First-principles data

We ran r2SCAN on intermetallic ScPd15Zn4 (P4/mmm) and found that its unscreened free-carrier plasma energy ħω_p is 4.38 eV, its minimum unscreened ħω_p over polarizations is 3.76 eV, its LSPR quality factor −ε′/ε″ (λ = 633 nm) is 0.18, its fraction of incident sunlight absorbed by an opaque specimen is 34 %, its VLT (10 nm film) is 23 % and its width of the photon-energy range with hyperbolic dispersion is 0.00 eV.
When breyite (CaSiO3) (P-1) is calculated with r2SCAN, the me* at 33° from b is 0.48 mₑ, the me* at 33° from the (100) plane normal is 0.52 mₑ and the effective electron mass at 8° to the ab-plane normal is 0.55 mₑ.
When intermetallic Ba3SrMg (C2/m) is calculated with r2SCAN, the calculated E_gap is 0.0 eV.
We ran r²SCAN+U on Mn2OCl2 (Fddd) and found that its spacing between the uppermost valence band and the next one of like spin is 0.28 eV.
When intermetallic Mg7Rh2In2 (Immm) is calculated with r2SCAN, the elastic constant C44 is 27.7 GPa, the elastic constant C55 is 40.6 GPa and the elastic constant C66 is 46.0 GPa.
When ν-DyBO3 (P-1) is calculated with r2SCAN, the root-mean-square displacement of dysprosium atoms along a at 298 K is 0.064 Å, the u_rms(Dy) along b at 298 K is 0.063 Å, the rms displacement of Dy along c at 298 K is 0.061 Å, the root-mean-square displacement of boron atoms along a at 298 K is 0.069 Å, the u_rms(B) along b at 298 K is 0.069 Å and the rms displacement of B along c at 298 K is 0.069 Å.
When the (0001) surface of W7MoSe16 (P-6m2) (ending in 4 Se over W3Mo, from the bulk band edges) is calculated with HSE06, the surface ionisation energy is 5.2 eV.
When Ni4TeS3 (Pm) is calculated with rVV10, the frequency of the lowest Γ-point optical mode (negative values denote imaginary frequencies) is 69.88 cm^-1.